Mn2Te2Se (space group R-3m) was studied in r2SCAN+rVV10, where its log moment slope with log volume equals 0.17 and its hydrostatic bulk modulus equals 31.2 GPa.

FePd4Cu (space group Cmmm) was studied in r2SCAN, where its log moment slope with log volume equals 0.05 and its hydrostatic bulk modulus equals 178 GPa.